DFT results

| compound | symmetry | functional | coefficient of linear thermal expansion α<sub>L</sub> at 300 K, averaged over directions (HSE06 hybrid functional) [ppm/K] | average linear CTE (300–1000 K, HSE06) [ppm/K] | mode-averaged Gruneisen parameter ⟨γ⟩ from HSE06 at T = 300 K | isochoric temperature derivative of pressure at 300 K from the HSE06 hybrid functional [MPa/K] | Reuss bulk modulus B<sub>R</sub> at 300 K (HSE06) [GPa] | heat capacity at constant pressure at 300 K by HSE06 [J/(mol K)] |
|---|---|---|---|---|---|---|---|---|
| Sc<sub>2</sub>InS<sub>4</sub> | C2/m | first-order quasi-harmonic phonons in HSE06 (with r2SCAN's k-mesh correction) | 8.3 | 9.0 | 0.45 | 0.71 | 28.4 | 158.9 |
| LiBe<sub>2</sub>GaSe<sub>4</sub> | I-4 | first-order quasi-harmonic phonons in HSE06 (with r2SCAN's k-mesh correction) | 8.5 | 10.1 | 0.86 | 1.53 | 59.2 | 171.2 |